DFT results

At the r2SCAN+SOC level, YZrCu2 (No. 38) (on the lattice of YZrPd2) shows a DOS near EF (about ±0.2 eV) of 0.933 states/eV per atom and an average Fermi velocity of 2.227 10⁵ m/s. At the HSE06 level, GaAl4P4Bi (R3m) shows a DOS near EF (about ±0.2 eV) of 0.049 states/eV per atom. At the r2SCAN+D3(BJ)-ATM level, Sc2SbS (No. 59) shows a DOS near EF (about ±0.2 eV) of 0.460 states/eV per atom. At the SCAN level, HfPt2Ga (P63/mmc) (+1.5% biaxial strain in the (11-20) plane, other dimensions held) shows a DOS near EF (about ±0.2 eV) of 0.370 states/eV per atom. According to r2SCAN, Fe4PtMn3 (No. 12) (on the lattice of Fe4PtPd3) has a DOS near EF (about ±0.2 eV) of 0.697 states/eV per atom, a DOS spin polarization near EF of -56.42 % and a maximum site-projected spin moment of 3.632 Bohr magnetons. According to r2SCAN, CoNi2Se4 (C2/m) (+1% biaxial strain in the (010) plane) has a DOS near EF (about ±0.2 eV) of 0.581 states/eV per atom, an energy difference ΔE with respect to the unstrained lattice of 1.329 meV atom⁻¹ and an average in-plane normal stress (+ tensile, − compressive) of 1.409 GPa. At the r2SCAN level, Co2PdFe4 (No. 107) (-0.8% biaxial strain in the (110) plane) shows a DOS near EF (about ±0.2 eV) of 0.502 states/eV per atom, a DOS spin polarization near EF of -52.48 %, a maximum site-projected spin moment of 3.111 Bohr magnetons, an energy difference ΔE with respect to the unstrained lattice of 1.518 meV atom⁻¹ and an average in-plane normal stress (+ tensile, − compressive) of -2.647 GPa. According to PBEsol, bismuth-I (+1.6% biaxial strain in the (11-20) plane, other dimensions held) has a DOS near EF (about ±0.2 eV) of 0.109 states/eV per atom, an energy difference ΔE with respect to the unstrained lattice of 4.565 meV atom⁻¹ and an average in-plane normal stress (+ tensile, − compressive) of 1.270 GPa. According to HSE06, VRuIrGa (No. 216) (at 3 GPa) has a DOS near EF (about ±0.2 eV) of 0.507 states/eV per atom, a DOS spin polarization near EF of 96.13 % and a maximum site-projected spin moment of 1.192 Bohr magnetons. At the PBEsol level, GeSn9 (No. 160) (+1.5% biaxial strain in the (0001) plane) shows a DOS near EF (about ±0.2 eV) of 0.095 states/eV per atom, an energy difference ΔE with respect to the unstrained lattice of 4.237 meV atom⁻¹ and an average in-plane normal stress (+ tensile, − compressive) of 1.274 GPa. According to r2SCAN+SOC, Ta2WN3 (No. 8) has a DOS near EF (about ±0.2 eV) of 0.300 states/eV per atom. According to r2SCAN, ZrMo5 (No. 123) has a DOS near EF (about ±0.2 eV) of 0.545 states/eV per atom, a G_Hill of 96.96 GPa, an E_Hill of 253.9 GPa, a C11 of 413.1 GPa, a C12 of 136.1 GPa and a C13 of 135.5 GPa.